Computed values

At the EAM (force field) level, NiCu2Al [Cmmm] (remark: doubtful: it relaxed to a cell whose proportions differ from the given one's by over 8%) shows a volume of the conventional unit cell of 102.5 Å³ and a number of atoms in the cell of 8.
At the HSE06+D3 level, Pd2ZrGa [Fm-3m] shows a unit-cell volume of 251.0 Å³, a number of atoms in the cell of 16 and a volume per atom of 15.69 Å³.
According to PET-OMAD-S (machine-learned potential), NbTiN2 [R3m] has a unit cell volume (hexagonal axes) of 149.0 Å³ and a number of formula units Z of 3.
At the r2SCAN level, InScLuF7 [Amm2] shows a cell volume V of 306.4 Å³ and a number of atoms in the cell of 20.
According to r²SCAN+D3(BJ), Te2O3Cl2 [P-1] has a unit cell volume of 280.5 Å³ and a number of atoms in the cell of 14.
According to PET-MAD-S 1.6+D3(BJ) (machine-learned potential), InSe [P-1] has a unit-cell volume of 107.5 Å³, a number of formula units Z of 2 and a volume per atom of 26.89 Å³.
At the r2SCAN level, Zn3IrBa [I4mm] shows a volume of the conventional unit cell (10 atoms) of 218.0 Å³ and a volume per atom of 21.80 Å³.
At the r²SCAN+rVV10 level, CdIn2GeN4 [P-42m] shows a volume of the unit cell of 113.4 Å³ and a number of atoms in the cell of 8.
According to r²SCAN+U, V3Fe2CuO12 [P-1] has a unit cell volume of 462.6 Å³ and a number of formula units Z of 2.
At the r2SCAN level, CsCNS [Pnma] shows a cell volume (16 atoms) of 427.3 Å³.
According to MS2, SrMgSF2 [P4mm] has a volume of the unit cell of 87.68 Å³, a number of atoms in the cell of 5 and a volume per atom of 17.54 Å³.
According to r²SCAN+rVV10, Tl2InGaTe4 [P42/mcm] has a volume of the unit cell of 507.4 Å³ and a number of formula units Z of 2.
At the r2SCAN level, Mo3ZrN4 [P-3m1] shows a unit cell volume of 83.89 Å³, a number of atoms in the cell of 8 and a volume per atom of 10.49 Å³.
At the PBE level, Pb2SSe [R3m] shows a unit-cell volume (hexagonal axes, 12 atoms) of 446.8 Å³.
According to LDA, InAl5N6 [R3] has a unit cell volume (hexagonal axes, 36 atoms) of 391.4 Å³.
According to r²SCAN+rVV10, BaBi2Ru8O24 [Cm] has a unit cell volume (Z = 2) of 924.0 Å³ and a volume per atom of 13.20 Å³.
According to r2SCAN, Al5Ru6Ge [Cmmm] has a conventional cell volume of 318.2 Å³ and a number of formula units Z of 2.
At the PET-MAD-S 1.6 (machine-learned potential) level, W3NbCN3 [P3m1] shows a unit cell volume (8 atoms) of 83.75 Å³.
At the r2SCAN level, Mg2ScLa [Fm-3m] shows a conventional cell volume of 436.0 Å³, a number of formula units Z of 4 and a volume per atom of 27.25 Å³.
At the SevenNet-0 (machine-learned potential) level, ZnCdSSe [P3m1] shows a cell volume V of 99.47 Å³ and a number of atoms in the cell of 4.
At the MACE-MPA-0 (machine-learned potential) level, HgCd2Pb2Se5 [Cm] shows a unit cell volume (Z = 2) of 680.9 Å³ and a volume per atom of 34.05 Å³.
At the r2SCAN level, ZnNa2SiO4 [Pna21] shows a unit cell volume (32 atoms) of 401.0 Å³.
At the r2SCAN level, TiY2BaO6 [P21] shows a volume of the conventional unit cell of 309.6 Å³ and a number of atoms in the cell of 20.
According to rev-vdW-DF2, ReTe2 [P63/mmc] has a conventional cell volume (6 atoms) of 156.5 Å³ and a volume per atom of 26.08 Å³.